DFT results

- KBOF2 [P21/c, monoclinic], S_F, site 4e at 0.09 0.72 0.37: r2SCAN with HSE06 band edges triple donor level (3+/2+) below E_c 7.97 eV, double donor level (2+/+) above E_v 1.32 eV, double donor level (2+/+) below E_c 6.79 eV, donor level (+/0) above E_v 2.41 eV, donor level (+/0) below E_c 5.70 eV